DFT results

Q: What does MACE-MPA-0 (machine-learned potential) give for Pb5SSe2Te2 (space group R3m)?
A: The unit cell volume (hexagonal axes) is 948.8 Å³ and the number of formula units Z is 3.

Task: estimate the PET-MAD-S 1.6 (machine-learned potential) result for Hf₄N₄Zr (space group I4/m).
Answer: unit cell volume 233.6 Å³ and number of formula units Z 2

Task: estimate the DFT-PBEsol result for Cd₅PbS₄Se₂ (space group P3m1).
Answer: unit cell volume (12 atoms) 324.1 Å³ and volume per atom 27.01 Å³

Task: estimate the DFT (r2SCAN) result for Ag₂As₅Ge₂PSi₂ (space group P1).
Answer: unit cell volume 270.4 Å³ and number of atoms in the cell 12

Task: estimate the PET-OMat-S (machine-learned potential) result for BiN₃Pu₄ (space group Pm3̄m).
Answer: unit cell volume (8 atoms) 163.0 Å³

Task: estimate the EAM (force field) result for FeNi (space group R-3m).
Answer: unit cell volume (hexagonal axes) 63.69 Å³, number of atoms in the cell 6 and volume per atom 10.62 Å³

Task: estimate the PBE+D3 result for MAX-phase CGeTi₂.
Answer: unit cell volume (Z = 2) 103.6 Å³ and volume per atom 12.95 Å³

Q: What does PET-OMat-S (machine-learned potential) give for GaNiPtTi (space group F4̄3m)?
A: The unit cell volume (Z = 4) is 227.9 Å³ and the volume per atom is 14.24 Å³.

Task: estimate the BLYP result for Co₃Ir (space group Pmm2).
Answer: unit cell volume 50.19 Å³ and number of atoms in the cell 4

Q: What does SevenNet-l3i5 (machine-learned potential) give for ordered Sn₀.₅Si₀.₅O₂ (space group P3̄m1)?
A: The unit cell volume is 267.7 Å³, the number of atoms in the cell is 12 and the volume per atom is 22.31 Å³.

Task: estimate the r2SCAN+rVV10 result for BiPoY₂ (space group R3̄m).
Answer: unit cell volume (hexagonal axes, 12 atoms) 376.0 Å³

Task: estimate the DFT-PBEsol result for YCoAl5 (space group P4/mmm).
Answer: unit cell volume (7 atoms) 117.9 Å³

Task: estimate the SCAN result for rock-salt strontium monoxide (space group Fm3̄m).
Answer: unit cell volume (Z = 4) 135.9 Å³

Task: estimate the hybrid DFT (HSE06) result for AsBePRb₄ (space group P1).
Answer: unit cell volume 789.8 Å³, number of formula units Z 3 and volume per atom 37.61 Å³

Q: What does r2SCAN+rVV10 give for RbAgHgSe2 (space group C2/m)?
A: The unit cell volume is 586.8 Å³ and the number of atoms in the cell is 20.

Q: What does DFT (r2SCAN) give for copper?
A: The unit cell volume (4 atoms) is 45.76 Å³.

Task: estimate the DFT (r2SCAN) result for In₃LiNb₄Ru₈ (space group Pm3̄m).
Answer: unit cell volume (16 atoms) 249.0 Å³ and volume per atom 15.56 Å³

Task: estimate the PET-OMat-S (machine-learned potential) result for PbRh₂Sn₃ (space group Fmm2).
Answer: unit cell volume (24 atoms) 501.0 Å³ and volume per atom 20.88 Å³

Task: estimate the MACE-MPA-0 (machine-learned potential) result for GeKSb (space group P3m1).
Answer: unit cell volume 96.36 Å³ and number of formula units Z 1

Task: estimate the DFT (r2SCAN) result for As₂CuZr₆ (space group P6̄2m).
Answer: unit cell volume 177.9 Å³ and number of formula units Z 1

Q: What does DFT-PBEsol give for P₂ScZr (space group R3̄m)?
A: The unit cell volume (hexagonal axes, Z = 3) is 215.6 Å³.

Task: estimate the DFT-PBEsol result for Ba₆Bi₃F₈Sr (space group P4/mmm).
Answer: unit cell volume (Z = 1) 453.6 Å³

Q: What does DFT (r2SCAN) give for Ba₄Ir₂O₉ (space group P6₃/mmc)?
A: The unit cell volume is 497.1 Å³, the number of atoms in the cell is 30 and the volume per atom is 16.57 Å³.

Q: What does DFT (r2SCAN) give for Ti₃W (space group Immm)?
A: The unit cell volume (8 atoms) is 133.8 Å³.